TaMoS3Se in P3m1 by rev-vdW-DF2 → conventional cell volume (6 atoms) 116.7 Å³
Mg2 O3 Zn1 in P$\bar{3}$m1, trigonal by DFT (PBEsol) → conventional cell volume 56.83 Å³, number of atoms in the cell 6, volume per atom 9.472 Å³
Al1 Mg1 in P4/mmm, tetragonal by rSCAN → conventional cell volume (2 atoms) 37.81 Å³
Pt1 Sc1 Zn1 in I4mm, tetragonal by DFT (PBEsol) → conventional cell volume 97.47 Å³, number of formula units Z 2, volume per atom 16.24 Å³
C1 Te3 Zr5 in C2/m, monoclinic by r2SCAN meta-GGA → conventional cell volume (Z = 4) 821.9 Å³, volume per atom 22.83 Å³
O6 Sc1 Sr2 Ta1 in P4/mmm, tetragonal by r2SCAN meta-GGA → conventional cell volume 133.8 Å³, number of formula units Z 1
8H-silicon carbide by r2SCAN meta-GGA → conventional cell volume (16 atoms) 165.3 Å³
Cu2GeS3 in Cmc21 by r2SCAN meta-GGA → conventional cell volume (Z = 4) 438.9 Å³
Ag1 In4 Ni2 in R$\bar{3}$m, rhombohedral by vdW-DF3-opt2 → conventional cell volume (hexagonal axes) 418.8 Å³, number of formula units Z 3, volume per atom 19.94 Å³
Hf5In7Ga5Sn3 in F222 by DFT-LDA → conventional cell volume (80 atoms) 1546 Å³
PtCuAl2 in P-6m2 by r2SCAN meta-GGA → conventional cell volume 57.11 Å³, number of atoms in the cell 4, volume per atom 14.28 Å³
K7 Ni2 O8 in P1, triclinic by r2SCAN meta-GGA → conventional cell volume 330.0 Å³, number of formula units Z 1, volume per atom 19.41 Å³
Pd2AuSn in P4/mmm by WC → conventional cell volume (8 atoms) 133.1 Å³, volume per atom 16.64 Å³
NbO2Cl in P21/m by r2SCAN+rVV10 → conventional cell volume 145.8 Å³, number of atoms in the cell 8
Cu2 Ni1 O3 in Pmmn, orthorhombic by r2SCAN meta-GGA → conventional cell volume (Z = 2) 117.0 Å³
Bi3 S6 Sb1 Y8 in P$\bar{6}$m2, hexagonal by DFT (PBEsol) → conventional cell volume 485.6 Å³, number of atoms in the cell 18
Al3UMo4O20 in P-1 by r2SCAN+U → conventional cell volume 821.0 Å³, number of atoms in the cell 56, volume per atom 14.66 Å³
KTaF$_6$ (potassium hexafluorotantalate) in Fm$\bar{3}$m, cubic by HSE06 hybrid DFT → conventional cell volume (Z = 4) 768.3 Å³
Zn$_2$GeO$_4$ (zinc germanate) in Cmmm, orthorhombic by r2SCAN meta-GGA → conventional cell volume 146.0 Å³, number of formula units Z 2
Rb2ZnSnF6 in Fm-3m by r2SCAN meta-GGA → conventional cell volume (Z = 4) 674.8 Å³
Cr3 Ge2 Mo3 in R32, rhombohedral by PET-OMat-S (machine-learned potential) → conventional cell volume (hexagonal axes) 328.1 Å³, number of atoms in the cell 24
Cu1 Mg1 O2 in P$\bar{6}$m2, hexagonal by DFT (PBE) → conventional cell volume 44.89 Å³, number of atoms in the cell 4
Nd$_2$Te$_3$ (neodymium(III) telluride) in Pnma, orthorhombic by r2SCAN+rVV10 → conventional cell volume (Z = 4) 650.0 Å³
cubic nitrogen dioxide by r2SCAN+D3(BJ) → conventional cell volume (Z = 12) 440.6 Å³